Ti3W2Si3O (P63/mcm), (10-11) surface
functional: DFT (r2SCAN)
surface energy σ: 2.45 J m⁻²

B1 NaI (100) on an antifluorite Na2Te (111) substrate
functional: r²SCAN+rVV10
separation work: 0.272 J m⁻²
minimum atom–atom distance between film and substrate: 3.08 Å
interfacial dipole: 0.646 eV

CrO7RbV2 (P2/c)
functional: r²SCAN+U
Curie temperature: 12 K
mean-field transition temperature T_MF: 25 K
paramagnetic Curie–Weiss temperature: 25 K
magnon bandwidth: 7.1 meV

GeLa5Pd2 (I4/mcm)
functional: DFT (r2SCAN)
ρλ product along the least favorable axis: 52.2 ×10⁻¹⁶ Ω m²
current spin polarization: 4 %

(102) BiF4Na surface (P4/mmm)
functional: DFT (r2SCAN)
surface energy σ: 0.40 J m⁻²

II-Nb2Ni4O9, Ni 2p3/2 core level
functional: r²SCAN+U
binding energy E_B (E_VBM = 0): 856.24 eV

PdPtSn2Zn3 (P6_3/mmc)
functional: DFT (r2SCAN)
⟨V_Bader⟩(Pd): 20.6 Å^3
⟨V_Bader⟩(Pt): 21.8 Å^3
⟨V_Bader⟩(Zn): 13.7 Å^3
⟨V_Bader⟩(Sn): 21.8 Å^3

NiW2O6 (Fm-3m)
functional: r²SCAN+U
formation energy from the elements: -1.68 eV atom⁻¹

C9H8O4S (P-1), oxygen vacancy, lattice site 2i, frac. coords [0.24, 0.61, 0.89]
functional: r²SCAN+rVV10 with HSE06 band edges
ZPL energy for hole capture by the -1 charge state: 3.02 eV
d_FC (hole capture, initial charge state -1): 0.39 eV
average phonon energy ⟨ħω⟩ for hole trapping at a defect of charge -1: 140 meV
classical hole capture barrier (q = -1): 4.40 eV
emission peak energy for radiative hole capture in charge state -1: 2.63 eV
300 K emission peak width (FWHM) for capture of a VBM hole by the -1 charge state: 0.55 eV

AlBiS5Sr2 (Cmc2_1)
functional: r²SCAN+SOC
intrinsic electrical conductivity in the a direction divided by the relaxation time at 900 K: 0.00013 ×10¹⁸ per Ω m s
σ_b/τ (undoped, 900 K): 3.8e-05 ×10¹⁸ per Ω m s
intrinsic electrical conductivity in the c direction divided by the relaxation time at 900 K: 3.4e-05 ×10¹⁸ per Ω m s

CuIrNb2Ti2 (P4/mmm)
functional: r²SCAN+SOC
volume: 15.8 Å³ per atom

Ga4Sn2Sr3 (C2/m)
functional: DFT (r2SCAN)
shear modulus: 35.0 GPa
elastic modulus: 83.4 GPa
Poisson coefficient: 0.19
density: 5.19 g/cc
hydrostatic bulk modulus: 43.1 GPa
elastic anisotropy (universal index): 0.42